Simulation summary

Cu(111) on ZrC(001) (rock salt structure) | r²SCAN+rVV10 | separation work: 2.39 J/m^2 | Wad (capped at 2γ_metal): 2.39 J/m^2 | θc: 73.2 degrees | vertical distance across the interface: 2.10 Å